As$_2$PTa$_2$ [Cm] | PET-OMat-S (machine-learned potential) | Hill-averaged shear modulus G$_H$ 53.82 GPa | aggregate Young's modulus Y (VRH) 139.8 GPa | polycrystalline Poisson's ratio ν (Hill average) 0.298 | longitudinal wave velocity of the polycrystalline aggregate 4.370 km s⁻¹ | transverse wave speed c$_T$ in a polycrystalline solid 2.342 km s⁻¹ | Debye temperature Θ$_D$ from the average sound velocity 295.1 K
tetragonal BeLiAgGeS4 [I-4] | PET-MAD-S 1.6 (machine-learned potential) | Hill-averaged shear modulus G$_H$ 26.83 GPa | aggregate Young's modulus Y (VRH) 69.93 GPa | C$_{11}$ 81.78 GPa | C$_{12}$ 55.05 GPa | C$_{13}$ 41.53 GPa | C$_{33}$ 93.46 GPa
Li3NbO4 [I-42m] | DFT (PBEsol) | Hill-averaged shear modulus G$_H$ 31.49 GPa | aggregate Young's modulus Y (VRH) 80.92 GPa | C$_{11}$ 85.35 GPa | C$_{12}$ 51.55 GPa | C$_{13}$ 51.59 GPa
BiTaO4 [P2/c] | SevenNet-l3i5+D3(BJ) (machine-learned potential) | Hill-averaged shear modulus G$_H$ 54.06 GPa | aggregate Young's modulus Y (VRH) 139.2 GPa | polycrystalline Poisson's ratio ν (Hill average) 0.287 | longitudinal wave velocity of the polycrystalline aggregate 4.405 km s⁻¹ | transverse wave speed c$_T$ in a polycrystalline solid 2.406 km s⁻¹ | Debye temperature Θ$_D$ from the average sound velocity 335.9 K
CrN$_4$Nb$_3$ [R$\bar{3}$m] | SevenNet-l3i5 (machine-learned potential) | Hill-averaged shear modulus G$_H$ 33.57 GPa | aggregate Young's modulus Y (VRH) 96.86 GPa | C$_{11}$ 332.8 GPa | C$_{12}$ 247.2 GPa | C$_{13}$ 265.1 GPa | C$_{33}$ 316.1 GPa
AlIn$_4$P$_3$Sb$_2$ [Cm] | DFT (PBEsol) | Hill-averaged shear modulus G$_H$ 28.56 GPa | aggregate Young's modulus Y (VRH) 73.57 GPa | maximum phonon frequency at Γ (simulation cell) 405.0 cm^-1 | energy of mixing ΔE$_{mix}$ (reference states: In$_4$AlSb$_5$ and In$_4$AlP$_5$, both in space group Imm2) 31.35 meV atom⁻¹ | polycrystalline Poisson's ratio ν (Hill average) 0.288 | calculated Vickers hardness (empirical relation) 4.313 GPa
Mn4Al2InGa [P4/mmm], 1 + 1 superlattice | r2SCAN meta-GGA (remark: doubtful) | Hill-averaged shear modulus G$_H$ 56.27 GPa | aggregate Young's modulus Y (VRH) 122.9 GPa | C$_{11}$ 99.43 GPa | C$_{12}$ -2.60 GPa | C$_{13}$ 37.17 GPa | C$_{33}$ 136.3 GPa
ClFeMoO$_4$ [P4/nmm] | rVV10 | Hill-averaged shear modulus G$_H$ 14.15 GPa | aggregate Young's modulus Y (VRH) 37.71 GPa | maximum local spin moment 3.748 μB | polycrystalline Poisson's ratio ν (Hill average) 0.332
Hg$_2$S$_3$SeSi [P1] | DFT (PBEsol) | Hill-averaged shear modulus G$_H$ 19.31 GPa | aggregate Young's modulus Y (VRH) 49.10 GPa | maximum phonon frequency at Γ (simulation cell) 499.1 cm^-1 | energy of mixing ΔE$_{mix}$ (reference states: Hg$_2$SiS$_4$ and Hg$_2$SiSe$_4$, both in space group I$\bar{4}$) 1.506 meV atom⁻¹ | polycrystalline Poisson's ratio ν (Hill average) 0.272 | longitudinal wave velocity of the polycrystalline aggregate 3.159 km s⁻¹
Pt$_2$SiSnTi$_2$ [P$\bar{4}$m2] | PET-OMAD-S (machine-learned potential) | Hill-averaged shear modulus G$_H$ 64.47 GPa | aggregate Young's modulus Y (VRH) 170.1 GPa | maximum phonon frequency at Γ (simulation cell) 346.1 cm^-1 | energy of mixing ΔE$_{mix}$ (reference states: TiPtSn and TiPtSi, both in space group F$\bar{4}$3m) 18.18 meV atom⁻¹ | polycrystalline Poisson's ratio ν (Hill average) 0.319 | longitudinal wave velocity of the polycrystalline aggregate 4.990 km s⁻¹
lutetium niobate [P2$_1$/c] | SevenNet-0 (machine-learned potential) | Hill-averaged shear modulus G$_H$ 77.47 GPa | aggregate Young's modulus Y (VRH) 202.6 GPa | polycrystalline Poisson's ratio ν (Hill average) 0.308 | longitudinal wave velocity of the polycrystalline aggregate 6.297 km s⁻¹ | transverse wave speed c$_T$ in a polycrystalline solid 3.318 km s⁻¹ | Debye temperature Θ$_D$ from the average sound velocity 469.1 K
Cu$_3$PtTi$_4$ [Pmm2] | PET-OMat-S (machine-learned potential) | Hill-averaged shear modulus G$_H$ 62.27 GPa | aggregate Young's modulus Y (VRH) 162.0 GPa | polycrystalline Poisson's ratio ν (Hill average) 0.301 | longitudinal wave velocity of the polycrystalline aggregate 5.189 km s⁻¹ | transverse wave speed c$_T$ in a polycrystalline solid 2.771 km s⁻¹ | Debye temperature Θ$_D$ from the average sound velocity 375.6 K
CsRbNa2ZrTiO6 [Amm2] | DFT (PBEsol) | Hill-averaged shear modulus G$_H$ 21.32 GPa | aggregate Young's modulus Y (VRH) 56.89 GPa | maximum phonon frequency at Γ (simulation cell) 774.8 cm^-1 | energy of mixing ΔE$_{mix}$ (reference states: CsRbNa$_2$Ti$_2$O$_6$ and CsRbNa$_2$Zr$_2$O$_6$, both in space group Amm2) 5.806 meV atom⁻¹ | polycrystalline Poisson's ratio ν (Hill average) 0.334 | longitudinal wave velocity of the polycrystalline aggregate 4.477 km s⁻¹
PbSiSr [Pnma] | MACE-MPA-0 (machine-learned potential) | Hill-averaged shear modulus G$_H$ 11.96 GPa | aggregate Young's modulus Y (VRH) 32.63 GPa | polycrystalline Poisson's ratio ν (Hill average) 0.364 | longitudinal wave velocity of the polycrystalline aggregate 2.998 km s⁻¹ | transverse wave speed c$_T$ in a polycrystalline solid 1.386 km s⁻¹ | Debye temperature Θ$_D$ from the average sound velocity 151.8 K
Al$_5$Pd$_2$Pt [I4/mmm] | EAM (force field) | Hill-averaged shear modulus G$_H$ 45.75 GPa | aggregate Young's modulus Y (VRH) 122.8 GPa | C$_{11}$ 178.6 GPa | C$_{12}$ 113.3 GPa | C$_{13}$ 105.6 GPa | C$_{33}$ 160.0 GPa
Y3AsOS2 [C2/m] | MACE-MPA-0 (machine-learned potential) | Hill-averaged shear modulus G$_H$ 36.62 GPa | aggregate Young's modulus Y (VRH) 92.68 GPa | polycrystalline Poisson's ratio ν (Hill average) 0.265 | longitudinal wave velocity of the polycrystalline aggregate 5.036 km s⁻¹ | transverse wave speed c$_T$ in a polycrystalline solid 2.846 km s⁻¹ | Debye temperature Θ$_D$ from the average sound velocity 335.7 K
zinc silicon nitride [P3m1] | MACE-MPA-0 (machine-learned potential) | Hill-averaged shear modulus G$_H$ 87.12 GPa | aggregate Young's modulus Y (VRH) 222.3 GPa | C$_{11}$ 289.1 GPa | C$_{12}$ 105.1 GPa | C$_{13}$ 76.16 GPa | C$_{33}$ 401.6 GPa
Ba$_2$GaO$_4$ [I4/mmm] | SevenNet-l3i5 (machine-learned potential) | Hill-averaged shear modulus G$_H$ 35.68 GPa | aggregate Young's modulus Y (VRH) 92.79 GPa | C$_{11}$ 123.4 GPa | C$_{12}$ 57.12 GPa | C$_{13}$ 53.08 GPa | C$_{33}$ 124.0 GPa